1. P-3m1 Ag2F(10-10) on F-43m AlAs(110): r2SCAN+rVV10 (remark: this method failed a lab check: work of separation) W_sep 2.12 J/m^2
2. GeSiS₄ (I-4): r2SCAN meta-GGA maximum phonon wavenumber 562 cm⁻¹, ωLO,max at Γ 562 cm⁻¹, average phonon frequency ⟨ω⟩ 271 cm⁻¹, Debye temperature ΘD based on the mean phonon frequency ⟨ω⟩ 519 K, width of the largest phonon bandgap 50 cm⁻¹, ZPE 50.3 meV/atom
3. Sr₃Mg₉Zn₂ (Immm), neutral Mg_Zn center, 42-atom simulation cell: r2SCAN meta-GGA density of states N(E) averaged over approximately EF ± 0.4 eV 0.548 states/eV per atom
4. Ta₇Mn₆ (R-3m): r2SCAN meta-GGA maximum ρλ over the transport axes 27.3 ×10⁻¹⁶ Ω m²
5. KY(SeO3)2 (Pnma): r2SCAN meta-GGA Fröhlich α (holes) 6.88, mean energy of the longitudinal polar phonons 45 meV
6. Li₂PaPuO₆ (R-3): r2SCAN meta-GGA hole effective density of states (Nv) at 300 K 3e+20 cm^-3, E(VB) − E(VB−1) in the spin channel of the valence-band maximum 0.00 eV, splitting between the highest spin-up and highest spin-down valence states 0.76 eV
7. MgIr₄NiGa₂ (P4/mmm): GGA-PBEsol density of states N(E) averaged over approximately EF ± 0.4 eV 0.608 states/eV per atom, near-EF spin polarization -9.36 %, maximum local spin moment 0.758 μ_B
8. AgMgGaSe3 (Cm), electrons: r2SCAN + spin-orbit coupling (remark: The undoped crystal's own electrons and holes change the coefficient by 10 μV/K or more up to 10¹⁸ per cm³ at 900 K, and the second set's often at heavier doping and lower temperature too. Those values hang on the gap, and on giving electrons and holes the same relaxation time. r2SCAN usually makes a gap too narrow. HSE06 gives these bands a gap of 1.30 eV) S (600 K, doping 1e+18 cm⁻³) -352 μV K⁻¹, S (600 K, doping 1e+19 cm⁻³) -171 μV K⁻¹, S (600 K, doping 1e+20 cm⁻³) -66 μV K⁻¹
9. Rb₃NaTh₂S₆ (C2/m): r2SCAN+rVV10 magnitude of CQ(Th) 805 MHz, highest nuclear quadrupole resonance frequency of thorium 241 MHz
10. La₂S₃ (R-3c): HSE06 hybrid DFT calculated minimum direct energy gap 3.70 eV, calculated SOC-corrected band gap 3.65 eV; vs expt.: La2S3 (phase not stated): band gap 2.7 eV; La2S3 (γ, Th3P4-defect structure, I-43d): optical gap 2.9 eV
11. F-43m GaP(110) on P31c Si3N4(10-10): r2SCAN+rVV10 with HSE06 band edges hole barrier from GaP into Si₃N₄ 1.92 eV, electron barrier from Si₃N₄ into GaP -2.01 eV
12. Cu₃Sc₂(SeO₃)₆ (P2₁/c): r2SCAN meta-GGA energy above the convex hull 0.0 meV/atom, cohesive energy per atom 4.31 eV/atom, mass per unit volume 4.18 g/cc
13. Hf₂Ni₃Sn₂ (R3m): r2SCAN meta-GGA enthalpy of formation -0.52 eV/atom
14. CoRh₆Au (P4/mmm): GGA-PBEsol (remark: not the ground state) enthalpy of formation 0.13 eV/atom
15. zircon-type ScAsO₄, Mo_As center: r2SCAN with HSE06 band edges number of singly occupied orbitals in the +1 charge state 0.00, number of singly occupied orbitals in the 0 charge state 1, number of singly occupied orbitals in the -1 charge state 0.00, number of singly occupied orbitals in the -2 charge state 1, number of singly occupied orbitals in the -3 charge state 2
16. CsRu₂As₂ (I4/mmm): r2SCAN meta-GGA maximum ρλ over the transport axes 85.2 ×10⁻¹⁶ Ω m²
17. BiAuS2 (Pm): HSE06 hybrid DFT calculated minimum direct energy gap 1.53 eV, calculated SOC-corrected band gap 0.86 eV, calculated lowest direct energy gap with spin–orbit effects 1.07 eV
18. C₆H₈ClN₃O₅ (P-1): r2SCAN+rVV10 principal EFG component Vzz at the Cl site -1.12 ×10²¹ V/m², EFG asymmetry parameter η at the Cl site 0.45, magnitude of CQ(Cl) 2.21 MHz, highest nuclear quadrupole resonance frequency of chlorine 1.14 MHz
19. Cs₂LiCo(CN)₆ (Fm-3m): HSE06 hybrid DFT high-frequency dielectric constant 2.55, optical index n 1.60, optical anisotropy Δn 0.000, normal-incidence reflectivity from ε∞ 0.053, electronic dipole polarizability 23.3 Å³ per formula unit
20. KLiSn₂Br₆ (R3): GGA-PBEsol elastic constant C44 8.03 GPa
21. enargite Cu₃AsS₄(110) on top of tetragonal tin dioxide (100): r2SCAN+rVV10 with HSE06 band edges hole barrier from Cu₃AsS₄ into SnO₂ 2.84 eV, electron barrier from SnO₂ into Cu₃AsS₄ 0.959 eV
22. Si₃Sb₄ (C2/m), external pressure of 7.5 GPa: GGA-PBEsol reflectance (589 nm) 79.45 %, n at 589 nm 3.298, extinction coefficient at 589 nm 6.761, n at 193 nm 0.395, extinction coefficient at 193 nm 2.602
23. Ba₂IrAgC (P4/mmm): SOGGA calculated band gap 0.00 eV
24. chalcopyrite CuBSe2 (I-42d): HSEsol volume per atom 16.5 Å^3/atom
25. Pd₃In₂Se₂ (R-3m): r2SCAN meta-GGA (remark: metallic, and in good metals electrons carry most of the heat) Pugh ratio (K/G) 3.31, P-wave velocity VP 3.52 km/s, S-wave velocity VS 1.64 km/s, mean acoustic wave velocity 1.84 km/s, θ_Debye 203 K, κph,min 0.52 W/m·K
26. CdGeO3 perovskite (Pnma): r2SCAN meta-GGA mean Cd on-site force constant 163 N/m, mean Ge on-site force constant 346 N/m, mean O on-site force constant 209 N/m
27. Ti3Zn2N (P4132): r2SCAN+rVV10 enthalpy of formation -0.87 eV/atom
28. Y(HSO₄)₃·H₂O (P-1): r2SCAN meta-GGA bandgap (r2SCAN, SOC not included) 6.45 eV
29. Tl₂ReI₄Cl₂ (C2/m): r2SCAN+rVV10 shifted to the HSE06 gap refractive index at 589 nm at 34° to the c axis 2.58, index of refraction at 589 nm along a principal axis tilted 45° from a 2.77, real part of the refractive index for E ∥ b at 589 nm 2.90
30. Ti₃Al (I4/mmm): GGA-PBEsol bulk resistivity at room temperature 48.0 μΩ-cm; vs expt.: Ti3Al (P63/mmc): resistivity 210 μΩ cm
31. Ba4SnP4 (P42/nmc): r2SCAN+rVV10 principal EFG component Vzz at the Ba site -6.24 ×10²¹ V/m², EFG asymmetry parameter η at the Ba site 0.51, magnitude of CQ(Ba) 35.6 MHz, highest nuclear quadrupole resonance frequency of barium 18.6 MHz, principal EFG component Vzz at the Sn site 0.021 ×10²¹ V/m², EFG asymmetry parameter η at the Sn site 0.00
32. TaIr₂Ga (I4/mmm), (100) slab, thickness t = 6.0 Å: DFT-LDA calculated band gap 0.00 eV